DFT results

r2SCAN+rVV10, harmonic gives Nd$_{5}$AlTe$_{4}$ [I4/m, no. 87] a top of the phonon spectrum by r2SCAN of 263 cm⁻¹, a vibrational entropy at 298 K by r2SCAN of 426 J/(mol K), a most imaginary phonon (negative, or 0 if there is none) by r2SCAN of 0 cm⁻¹, a root-mean-square displacement of Te along one axis at 0 K by r2SCAN of 0.0375 Å, a mean frequency of Te's vibrations by r2SCAN of 112 cm⁻¹ and a mean force constant of Te by r2SCAN of 104 N/m.